DFT results

- Sr2CoVO6 (Fm-3m): vdW-DF3-opt2 volume of the conventional unit cell (40 atoms) 434.9 Å³
- Ag (Fm-3m): PET-OMat-S (machine-learned potential) volume of the conventional unit cell 71.44 Å³, number of atoms in the cell 4
- Ta-Cu-Co compound TaCuCo4 (F-43m): r2SCAN+rVV10 unit cell volume (24 atoms) 286.6 Å³, volume per atom 11.94 Å³
- trigonal Te (P3121): optB88-vdW cell volume (3 atoms) 104.0 Å³
- nickel titanium oxide (Ni3TiO5) (P-3): r2SCAN+U unit cell volume (Z = 6) 533.0 Å³
- lanthanum gold oxide (LaAuO2) (R-3m): r2SCAN cell volume (hexagonal axes) 232.7 Å³, number of formula units Z 3
- Al4TeSe2S (P3m1): PET-OMat-S+D3(BJ) (machine-learned potential) unit cell volume 201.0 Å³, number of formula units Z 1
- YCF7 (P21): r2SCAN+rVV10 cell volume V (Z = 2) 237.1 Å³
- ordered In0.25Ga0.75P0.5Sb0.5 (P-4m2): r2SCAN conventional cell volume 205.2 Å³, number of atoms in the cell 8
- HgBe3S2Te2 (P3m1): PBEsol cell volume V (Z = 2) 332.5 Å³
- Lu-In-Ga compound LuInGa (P-6m2): HSE06 cell volume (Z = 1) 65.75 Å³
- MgMn2(BO3)2 (P21212): r2SCAN volume of the conventional unit cell 219.3 Å³, number of atoms in the cell 22, volume per atom 9.970 Å³
- lithium bismuth fluoride (LiBiF6) (P312): r2SCAN unit cell volume (Z = 1) 103.0 Å³, volume per atom 12.87 Å³
- Bi2STeI2 (Pm): rVV10 volume of the conventional unit cell (Z = 1) 222.4 Å³
- SnSb (R3m): r2SCAN+rVV10 unit cell volume (hexagonal axes, Z = 6) 414.9 Å³
- SnHg3S4 (P-43m): PBEsol cell volume 216.5 Å³, number of formula units Z 1
- TiNbGe2Si2 (C2): PET-OMAD-S (machine-learned potential) unit cell volume 178.9 Å³, number of atoms in the cell 12
- half-Heusler LiCdAs (F-43m): LDA volume of the unit cell 233.0 Å³, number of formula units Z 4, volume per atom 19.41 Å³
- yttrium gallium sulfide (Y3GaS6) (Cmc21): r2SCAN unit-cell volume (40 atoms) 916.8 Å³
- iron mercury aluminum silicide (FeHg3Al9Si5) (P-62m): PBE conventional cell volume (Z = 1) 321.7 Å³
- HfMn3Fe3SiGe5 (P2): PBEsol unit cell volume (13 atoms) 169.7 Å³, volume per atom 13.06 Å³
- YGeS (P4/nmm): PBEsol conventional cell volume (6 atoms) 121.1 Å³
- potassium sodium palladium telluride (KNaPdTe2) (Cmc21): r2SCAN+rVV10 unit cell volume 592.4 Å³, number of formula units Z 4
- In2PtAg (P4/mmm): optB88-vdW unit cell volume (Z = 1) 78.40 Å³
- ordered Cd0.4Zn0.6S0.2Te0.8 (R3m): LDA unit-cell volume (hexagonal axes, 30 atoms) 837.3 Å³, volume per atom 27.91 Å³
- K-Cd-Bi compound KCdBi (P4/nmm): PBEsol conventional cell volume 197.7 Å³, number of formula units Z 2, volume per atom 32.96 Å³
- Rh-Hf-Ga compound Rh2HfGa (Fm-3m): r2SCAN cell volume V (16 atoms) 245.3 Å³
- copper indium aluminum oxide (Cu2InAlO4) (P2/m): PBE+U unit cell volume 98.08 Å³, number of formula units Z 1
- chalcopyrite ZnSiAs2 (I-42d): PBEsol conventional cell volume (Z = 4) 341.8 Å³
- CuCo2Ni (R-3m): PBE volume of the conventional unit cell (hexagonal axes, 12 atoms) 133.8 Å³, volume per atom 11.15 Å³
- NaCuBrI (P3m1): WC unit cell volume (Z = 1) 123.1 Å³, volume per atom 30.77 Å³
- spinel CdCr2Se4: r2SCAN, at 300 K with vibrations unit cell volume 1275 Å³, number of formula units Z 8